Simulation summary

GGA-PBEsol gives LaErAg2Si2 (P-3m1) (remark: another spin order may be lower) a magnetic moment per formula unit of 2.66 μB.

r2SCAN+D4 gives LuI2 (P-3m1) a magnetic moment per formula unit of 0.00 μB.

GGA-PBE predicts that K2NaTlAs2 (Ibam) has a magnetic moment per formula unit of 0.00 μB.

r²SCAN predicts that FeNi2Cu (Pmmm) has a magnetic moment per formula unit of 4.25 μB.

HSE predicts that Ag3BiS3 (R3c) has a magnetic moment per formula unit of 0.00 μB.

LDA gives Ta2NbCrV2C4 (Pm) a magnetic moment per formula unit of 0.00 μB.

PBEsol+SOC predicts that NdCuCoP2 (I-4m2) (remark: another spin order may be lower) has a magnetic moment per formula unit of 3.10 μB.

r²SCAN gives FeNiAl2 (P4/mmm) a magnetic moment per formula unit of 0.00 μB.